r2SCAN predicts that B6 Sc1 Ti2 (P6/mmm) (spin-orbit: if heavy) has an intrinsic (phonon-limited) resistivity along the easy transport direction at 300 K of 9.11 uOhm cm, an electrical resistivity anisotropy ratio (max/min) of 1.60, a phonon contribution to the resistivity at 77 K from Ziman's formula with the r2SCAN functional and any spin-orbit coupling (SOC) correction of 0.23 uOhm cm, a r2SCAN phonon-limited temperature coefficient of resistivity α at 300 K with any correction for spin-orbit coupling of 0.559 % per K, an electron transport relaxation time τtr at 300 K (Drude model, r2SCAN, incl. any SOC correction) of 27.6 fs and a plasma energy ħω_p calculated with r2SCAN, including any SOC shift of 4.12 eV.